DFT results

At the hybrid DFT (HSE06) level, B6 C1 Na1 (space group Amm2) shows a lattice constant a of 4.735 Å, a lattice constant b of 9.476 Å, a lattice constant c of 5.687 Å, a density of 2.600 g/cm³, a mean distance to the nearest neighbour of 1.749 Å and a shortest distance from B to its first shell of neighbours of 1.589 Å.

At the DFT (r2SCAN) level, Ge7 Ru2 Y3 (space group Cmmm) shows a permittivity at 633 nm (ε1) of 2.0 and a permittivity at 633 nm (ε2) of 21.

At the DFT (r2SCAN) level, Fe1 Ga1 Nd3 Se7 (space group P6_3) (remark: 4f levels left out) shows an energy above hull of 4 meV/atom, a density of 6.16 g/cm³ and a net moment without 4f moments of 0.00 μB per formula unit.

According to PET-OMat-S (machine-learned potential), Ge2 Pb1 Si1 (space group Amm2) has a volume of 27.2 Å³ per atom.